Computed values

GaLuO3 [R3] was studied in PET-MAD-S 1.6 (machine-learned potential), where its unit-cell volume (hexagonal axes) equals 356.4 Å³ and its number of formula units Z equals 6. Within DFT (PBEsol), GaVCGe [P3m1] (remark: doubtful) is found to have a unit-cell volume of 121.1 Å³, a number of atoms in the cell of 8 and a volume per atom of 15.14 Å³. LiCrF3 [P213] was studied in MACE-MPA-0 (machine-learned potential), where its unit cell volume (20 atoms) equals 233.7 Å³. Sr2BiF2 [I4/mmm] was studied in DFT (r2SCAN), where its conventional cell volume (Z = 2) equals 238.0 Å³. Within DFT (PBEsol), CrTiHfN3 [Imm2] is found to have a cell volume of 118.1 Å³ and a number of formula units Z of 2. BeSiAs2 [R3m] was studied in vdW-DF-cx, where its cell volume (hexagonal axes) equals 230.8 Å³ and its number of atoms in the cell equals 12. Within DFT (r2SCAN), Sc5CoZn4 [P4/mmm] is found to have a volume of the unit cell (Z = 1) of 179.3 Å³. NaNiO2 [P21/c] was studied in DFT (r2SCAN), where its unit cell volume equals 78.09 Å³ and its number of formula units Z equals 2. Within PET-OMat-S+D3(BJ) (machine-learned potential), Y2S3 [C2/c] is found to have a cell volume (Z = 4) of 498.3 Å³. Within MACE-MPA-0 (machine-learned potential), CoAl5 [P4/mmm] is found to have a conventional cell volume (6 atoms) of 88.47 Å³. Within r2SCAN+D3(BJ), C5F3BrOS [P21/c] (remark: doubtful: it relaxed to a cell whose proportions differ from the given one's by over 8%) is found to have a volume of the conventional unit cell of 695.5 Å³ and a number of formula units Z of 4. Within r2SCAN+rVV10, K2CrAs2 [Ibam] is found to have a cell volume V of 589.2 Å³ and a number of atoms in the cell of 20. hexagonal diamond Sn [P63/mmc] was studied in SevenNet-0 (machine-learned potential), where its unit cell volume (4 atoms) equals 146.7 Å³. cubic perovskite BaOsO3 was studied in DFT (r2SCAN), where its unit cell volume equals 65.40 Å³ and its number of atoms in the cell equals 5. Sc3Cu2Al [P4/mmm] was studied in DFT (r2SCAN), where its volume of the conventional unit cell (Z = 1) equals 107.0 Å³. Within DFT (PBEsol), Ta4Nb3C7 [R-3m] is found to have a conventional cell volume (hexagonal axes, Z = 3) of 460.5 Å³. Within DFT (PBEsol), Fe2Co [C2/m] is found to have a cell volume V of 66.24 Å³, a number of formula units Z of 2 and a volume per atom of 11.04 Å³. Na [Pm-3n] was studied in PET-OMAD-S (machine-learned potential), where its volume of the unit cell equals 292.5 Å³ and its number of atoms in the cell equals 8. Within hybrid DFT (HSE06), K2MgTiO4 [P2/m] is found to have a volume of the conventional unit cell of 99.60 Å³ and a number of formula units Z of 1. Within hybrid DFT (HSE06), PbBi2Nb2O9 [Cmc21] is found to have a unit cell volume of 795.8 Å³ and a number of atoms in the cell of 56. Within DFT (r2SCAN), BeCu2BrCl3 [Cm] is found to have a volume of the conventional unit cell (14 atoms) of 294.1 Å³ and a volume per atom of 21.01 Å³. PdNiSi2 [Pmn21] was studied in optB88-vdW, where its unit-cell volume (8 atoms) equals 112.2 Å³. In16RuMo7O48 [Cmmm] was studied in r2SCANh, where its volume of the conventional unit cell (144 atoms) equals 1751 Å³ and its volume per atom equals 12.16 Å³. Zr5O2N4I4 [Pmm2] was studied in r2SCAN+rVV10, where its unit cell volume equals 321.4 Å³ and its number of formula units Z equals 1. KBC6H2 [C2/m] was studied in DFT (r2SCAN), where its cell volume (40 atoms) equals 562.8 Å³ and its volume per atom equals 14.07 Å³. Cu4Ni [I4/m] was studied in EAM (force field), where its unit cell volume equals 116.6 Å³ and its number of atoms in the cell equals 10. Within r2SCAN+rVV10, InSb-IV [Cmcm] is found to have a unit cell volume (Z = 12) of 670.1 Å³. Within rVV10, GaSF [Pnnm] is found to have a unit cell volume (12 atoms) of 214.4 Å³ and a volume per atom of 17.87 Å³. Cr3NiN [P-4m2] was studied in SevenNet-l3i5 (machine-learned potential) (remark: doubtful), where its volume of the unit cell (Z = 1) equals 52.99 Å³. Y2ScN3 [P-3m1] was studied in DFT (r2SCAN), where its unit cell volume equals 81.36 Å³, its number of formula units Z equals 1 and its volume per atom equals 13.56 Å³. Within r2SCAN+rVV10, V14Mo14O76Se [R3] is found to have a volume of the unit cell (hexagonal axes) of 4363 Å³, a number of formula units Z of 3 and a volume per atom of 13.85 Å³. Within DFT (PBE), Dy2Fe2AlGe4 [Cmce] is found to have a volume of the conventional unit cell of 625.3 Å³ and a number of atoms in the cell of 36.